{"compound": "F4 Pd1 Sr1", "space_group": "I4/mcm", "system": "holes", "method": "HSE06 + SOC", "remark": "The holes are so heavy that they may hop rather than move in bands, which the calculation assumes", "Seebeck coefficient at 600 K and a carrier concentration of 1e+18 cm⁻³ [μV/K]": 840, "Seebeck coefficient at 600 K and a carrier concentration of 1e+19 cm⁻³ [μV/K]": 641, "Seebeck coefficient at 600 K and a carrier concentration of 1e+20 cm⁻³ [μV/K]": 443, "Seebeck coefficient at 600 K and a carrier concentration of 1e+21 cm⁻³ [μV/K]": 242}
{"compound": "Co4 Lu1 Yb1", "space_group": "I-4m2", "method": "DFT-PBEsol", "remark": "doubtful", "total magnetic moment per atom [μB per atom]": 0.77}
{"compound": "C6 Cd1 Cs2 Fe1 N6", "space_group": "Fm-3m", "system": "holes", "method": "r2SCAN + SOC", "remark": "The holes are so heavy that they may hop rather than move in bands, which the calculation assumes", "Seebeck coefficient at 600 K and a carrier concentration of 1e+18 cm⁻³ [μV/K]": 799, "Seebeck coefficient at 600 K and a carrier concentration of 1e+19 cm⁻³ [μV/K]": 601, "Seebeck coefficient at 600 K and a carrier concentration of 1e+20 cm⁻³ [μV/K]": 402, "Seebeck coefficient at 600 K and a carrier concentration of 1e+21 cm⁻³ [μV/K]": 202}
{"compound": "F3 O2 Rb2 V1", "space_group": "Pnma", "method": "DFT (r2SCAN)", "energy above the convex hull [meV/atom]": 0.0, "atomisation energy per atom [eV atom⁻¹]": 4.72, "density [g cm⁻³]": 3.98}
{"compound": "Pt3 V2 Zn1", "space_group": "P4/mmm", "system": "+0.75% strain applied along the [001] axis", "method": "r2SCAN+SOC", "density of states within about 0.2 eV of the Fermi energy [states/eV per atom]": 0.567, "energy difference ΔE with respect to the unstrained lattice [meV/atom]": 0.640, "tension-positive uniaxial stress [GPa]": 1.901}
{"compound": "Al6 Cu5 Rh1", "space_group": "Cmmm", "method": "DFT (r2SCAN)", "shear elastic modulus [GPa]": 62.8, "elastic modulus (E) [GPa]": 165, "negative ratio of transverse to axial strain": 0.32, "density [g cm⁻³]": 6.23, "hydrostatic bulk modulus [GPa]": 149, "universal anisotropic index": 3.3}
{"compound": "Rb1 Sn1 Te2", "space_group": "I-42m", "method": "r2SCAN+rVV10", "V/N [A^3/atom]": 37.3}
{"compound": "O13 P4 W1", "space_group": "P-1", "method": "r2SCAN+rVV10", "E_f [eV atom⁻¹]": -2.17}
{"compound": "Bi2 Mg1", "space_group": "C2/m", "method": "r2SCAN+rVV10", "DOS at the Fermi level (SOC included) [per eV per atom]": 0.40}
{"compound": "H7 Rb3 W1", "space_group": "Fmm2", "method": "r2SCAN shifted to the HSE06 gap", "theoretical excess of the optical onset over the energy gap [eV]": 0.18, "energy at which direct absorption first reaches 10 per micrometre [eV]": 4.90, "direct optical absorption coefficient α at λ = 589 nm [per μm]": 0.00, "ideal solar conversion efficiency of a 0.5 micron thick PV cell without phonon-assisted absorption [%]": 3.4}
{"compound": "Bi1 Rb3 S3", "space_group": "P2_13", "method": "r2SCAN+rVV10", "nearest-neighbour bond length d(Bi–S) [Å]": 2.54, "nearest-neighbour bond length d(Rb–S) [Å]": 3.26}
{"compound": "InSiS3", "space_group": "P-31m", "method": "hybrid DFT (HSE06)", "theoretical minimum vertical gap between the valence and conduction bands [eV]": 3.00, "density [g cm⁻³]": 3.13, "E_compound − E_competing phases [meV/atom]": 45}